Bi4Se2S (R-3m) by r2SCAN+rVV10 -> cell volume (hexagonal axes, Z = 3) 628.4 Å³